Computed values

compound	symmetry	functional	result
lithium magnesium vanadium nitride Li23Mg6V3N16	I-43m, cubic	r2SCAN meta-GGA	cell volume 947.5 Å³; number of atoms in the cell 96
silver indium bismuth telluride AgIn2BiTe2	I-4m2, tetragonal	DFT-LDA	conventional cell volume (12 atoms) 406.3 Å³
Zn5SSe2Te2	R3m, rhombohedral	SevenNet-0+D3(BJ) (machine-learned potential)	conventional cell volume (hexagonal axes) 723.3 Å³; number of formula units Z 3
URuB4	Cmmm	DFT (PBEsol)	volume of the unit cell 235.9 Å³; number of atoms in the cell 24
tungsten mononitride (WN)	P63mc, hexagonal	PET-OMat-S (machine-learned potential)	unit cell volume 47.83 Å³; number of formula units Z 2
AgPbBi	C2/m	r²SCAN+SOC	cell volume V (Z = 4) 347.7 Å³
Hf2Pd	I4/mmm	RPBE	volume of the unit cell (Z = 2) 120.3 Å³; volume per atom 20.06 Å³
Mg2Zn2SSeTe2	P4mm	rev-vdW-DF2	unit-cell volume 177.1 Å³; number of formula units Z 1
silver gallium ditelluride (AgGaTe2)	Pna21, orthorhombic	r2SCAN meta-GGA	volume of the unit cell (16 atoms) 491.8 Å³
Li2RaSiSe4	I-42m	HSE06 hybrid DFT	unit cell volume 417.6 Å³; number of atoms in the cell 16
rock-salt SnTe	Fm-3m	PET-MAD-S 1.6 (machine-learned potential)	unit cell volume (8 atoms) 260.7 Å³
tungsten platinum silicide WPt2Si3	Pmc21, orthorhombic	r2SCAN meta-GGA	volume of the conventional unit cell (Z = 2) 177.1 Å³